DFT results

Within HSE06 hybrid DFT, Fe (elemental iron) (P6/mmm) is found to have an electronic DOS in a window of about ±0.4 eV centered on the Fermi energy of 0.406 states/eV per atom, a spin polarization near the Fermi level of -45.42 % and a maximum local spin moment of 3.282 μB. In the lab, Fe (γ (fcc), Fm-3m) shows an ordered moment of 0.7 μB (for Fe, approximate, metastable γ-Fe at low temperature).